DFT results

1. Cs₄Co₃F₁₀ in P-1, No. 2: r2SCAN+U Curie point Tc 17 K, magnetic transition temperature from mean-field theory (MFT) 67 K, TCW -23 K
2. NaWS₃(110) slab in P-1, No. 2: r2SCAN+rVV10 surface energy 0.2 J m⁻²